Calculations on a neutral vacancy on the O sublattice in orthorhombic Si$_{2}$N$_{2}$O (q = 0) with r2SCAN meta-GGA (remark: this method missed its lab check) yield a formation energy (against half a free O2 molecule) of 5.88 eV. With r²SCAN+rVV10, we obtain for HgAg$_{2}$SiTeSe$_{3}$ [Cm] (remark: may be too low, without LO-TO splitting) a highest phonon frequency of 429 cm-1. With HISS, we obtain for InPS$_{3}$Se [P1] (+1.5% [001] uniaxial strain) a calculated band gap of 3.60 eV. Calculations on Be$_{2}$YRbF$_{8}$ [C2/m] with r2SCAN meta-GGA yield an electron mass (along b) of 0.67 m_e, an electron mass (at 17° from [101]) of 0.72 m_e and an electron mass (at 17° from [10−1]) of 0.75 m_e. Calculations on Sr$_{3}$BaSeTe$_{3}$ [Amm2] (-2% (010) biaxial strain) with HSE06 hybrid DFT yield a longest distance from Ba to its first shell of neighbours of 3.431 Å and a strain normal to the (010) plane of 0.613 %. With r²SCAN + SOC, we obtain for holes in W$_{2}$Ca$_{3}$N$_{6}$ [I4/mmm] (remark: The undoped crystal's own electrons and holes change the coefficient by 10 μV/K or more up to 10²¹ per cm³ at 300 K, up to 10²¹ at 600 K and up to 10²¹ at 900 K, and the second set's often at heavier doping and lower temperature too. Those values hang on the overlap, and on giving electrons and holes the same relaxation time. r2SCAN can close a real gap. HSE06 gives these bands no gap) a highest power factor over relaxation time (600 K) of 0.61 ×10¹⁰ W/(m K² s) and a highest power factor over relaxation time (900 K) of 1.0 ×10¹⁰ W/(m K² s). With r²SCAN+rVV10 with HSE06 band edges, we obtain for Al-site Si in tetragonal AgCuAl$_{2}$Te$_{4}$ [I$\bar{4}$2m] a zero phonon line (hole capture at charge 0) of 0.90 eV, a relaxation energy (hole capture at charge 0) of 0.22 eV, a mean phonon energy (hole capture at charge 0) of 23 meV, a lower bound on the Huang Rhys factor (hole capture at charge 0) of 9.5, a classical barrier to nonradiative capture (hole capture at charge 0) of 0.54 eV and an emission peak if radiative (hole capture at charge 0) of 0.68 eV. With r²SCAN+rVV10, we obtain for C$_{6}$H$_{11}$NO$_{3}$S [C2] an energy above hull of 159 meV/atom, a cohesive energy of 4.41 eV/atom and a density of 1.45 g/cm³. With r²SCAN with HSE06 band edges, we obtain for substitutional Li on the Mg site in chalcopyrite MgGeP$_{2}$ (remark: further charges may be stable) a transition level above valence band (0/-1) of 0.12 eV and a transition level below conduction band (0/-1) of 1.99 eV. With HSE06 hybrid DFT, we obtain for CaInAlCl6 [P312] a calculated band gap of 4.62 eV. With r2SCAN meta-GGA, we obtain for substitutional Nb on the Hf site in amorphous HfSiO$_{4}$ (site-averaged, E$_{F}$ at the VBM, referenced to bcc Nb and hcp Hf) (remark: the same calculation in HSE06 failed its lab check; a learned potential made the glass) a formation energy (charge +1) of 0.19 eV, a formation energy (charge 0) of 3.32 eV and a formation energy (charge -1) of 7.35 eV. With r2SCAN meta-GGA, we obtain for CdCu$_{2}$SiTe$_{4}$ [Aem2] a density of states within about 0.4 eV of the Fermi level of 0.244 states/eV per atom, a shear modulus (Hill average) of 18.86 GPa, a Young's modulus (Hill average) of 50.18 GPa, a Poisson's ratio (Hill average) of 0.330, a longitudinal speed of sound in a polycrystal of 3.613 km/s and a transverse speed of sound in a polycrystal of 1.818 km/s. With r²SCAN + SOC, we obtain for CuS$_{2}$F [C222$_{1}$] (remark: The undoped crystal's own electrons and holes change the coefficient by 10 μV/K or more up to 10²¹ per cm³ at 300 K, up to 10²¹ at 600 K and up to 10²¹ at 900 K, and the second set's often at heavier doping and lower temperature too. Those values, of which some even have their sign reversed, hang on the overlap, and on giving electrons and holes the same relaxation time. r2SCAN can close a real gap. HSE06 gives these bands no gap) a undoped conductivity over relaxation time (a, 300 K) of 52 ×10¹⁸ per Ω m s, a undoped conductivity over relaxation time (a, 600 K) of 53 ×10¹⁸ per Ω m s, a undoped conductivity over relaxation time (a, 900 K) of 54 ×10¹⁸ per Ω m s, a undoped conductivity over relaxation time (b, 300 K) of 130 ×10¹⁸ per Ω m s, a undoped conductivity over relaxation time (b, 600 K) of 130 ×10¹⁸ per Ω m s and a undoped conductivity over relaxation time (b, 900 K) of 130 ×10¹⁸ per Ω m s. Calculations on CrB$_{2}$ [R-3m] (double counting: fixed, bands: r2scan, kelvin: 600) with r²SCAN+DMFT at 600 K with a fixed double counting yield a resistivity's change with a tenth of the assumed scattering rate of 87 %. Calculations on Fr3SiSe3 [C2/m] with r²SCAN+rVV10 yield a nearest neighbours (Si–Se) of 2.30 Å and a nearest neighbours (Fr–Se) of 3.57 Å. Calculations on RuPdCaGe$_{2}$ [I-4m2] with r2SCAN meta-GGA yield a volume of 18.2 Å³ per atom. With r²SCAN+U, we obtain for Ruddlesden-Popper Fe$_{2}$Sr$_{3}$O$_{7}$ a net magnetic moment of 0.67 μB per atom. With r²SCAN+rVV10 shifted to the HSE06 gap, we obtain for HoNd$_{2}$Na$_{3}$Se$_{6}$ [C2/m] a refractive index at 589 nm (perpendicular to the ab plane) of 2.43, a refractive index at 589 nm (along b) of 2.62 and a refractive index at 589 nm (along a) of 2.62. Calculations on 2H-CoAgO$_{2}$ with r²SCAN+U yield an energy above hull of 0.0 meV/atom and a density of 7.57 g/cm³. With r²SCAN+rVV10, we obtain for C$_{10}$H$_{21}$NO$_{7}$ [P2$_{1}$] an electron density of states mass of 9.7 m_e, an effective density of conduction states at 300 K of 7.6e+20 per cm³, a distance to the next conduction band of 0.00 eV, a hole mass of 6.3 m_e, a hole density of states mass of 7.2 m_e and an effective density of valence states at 300 K of 4.9e+20 per cm³. With r2SCAN meta-GGA, we obtain for SrPb3Ti2O8 [Amm2] a volume of 14.0 Å³ per atom. With PBEsol+DMFT, we obtain for Mn$_{4}$N [Pm-3m] (+0.8% [111] uniaxial strain) a calculated band gap of 0.00 eV. With r2SCAN meta-GGA, we obtain for Cu$_{3}$Na$_{2}$O$_{4}$ [C2/m] an electron density of states mass of 5.4 m_e, an effective density of conduction states at 300 K of 3.1e+20 per cm³, a distance to the next conduction band of its spin of 0.18 eV, a hole mass of 1.8 m_e, a hole density of states mass of 4.2 m_e and an effective density of valence states at 300 K of 2.1e+20 per cm³. Calculations on O on Br's site in Ta3SBr7 [Cm] (site 4b at 0.18 0.25 0.27, in the growth that favours it most) with r²SCAN+rVV10 with HSE06 band edges yield a formation energy with Fermi level at valence band top (charge +1) of 0.39 eV, a formation energy with Fermi level at valence band top (charge 0) of 0.74 eV and a formation energy with Fermi level at valence band top (charge -1) of 2.00 eV. Calculations on Y$_{3}$Ca [R-3m] with r2SCAN meta-GGA yield a nearest neighbours (Y–Y) of 3.60 Å and a nearest neighbours (Ca–Ca) of 3.68 Å. Calculations on electrons in KH$_{3}$FPO$_{4}$ [P2$_{1}$/c] with HSE06 + SOC yield a Seebeck coefficient at 300 K (doping 1e+18 per cm³) of -412 μV/K, a Seebeck coefficient at 300 K (doping 1e+19 per cm³) of -218 μV/K and a Seebeck coefficient at 300 K (doping 1e+20 per cm³) of -71 μV/K. With HSE06 hybrid DFT, we obtain for the (110) surface plane of tetragonal FeSi$_{2}$ (11.4 Å slab) a calculated band gap of 0.00 eV. Measurements on bulk FeSi2 (orthorhombic β, Cmce) find a band gap of 0.85 eV (298 K, direct). With r2SCAN meta-GGA, we obtain for Ga$_{2}$RuLu [P2$_{1}$/m] a mean Bader basin volume (Lu) of 14.6 Å³, a mean Bader basin volume (Ru) of 20.8 Å³ and a mean Bader basin volume (Ga) of 16.9 Å³. Calculations on Al and Ti on each other's sites in h-Al$_{2}$Ti (charge: 0) with r2SCAN meta-GGA yield an energy to exchange two nearby atoms of 1.60 eV. Calculations on the (100) surface plane of FeNb$_{4}$Si [P4/mcc] (Nb-terminated, with Nb and Fe beneath) with r2SCAN meta-GGA yield a work function of 3.54 eV. With mBJ, we obtain for Be2Sn2PAs3 [C2] a mean electron effective mass of 0.34 electron masses. Calculations on GaRhY [Pnma] with r2SCAN meta-GGA yield a resistivity times mean free path along worst axis of 50.8 ×10⁻¹⁶ Ω m².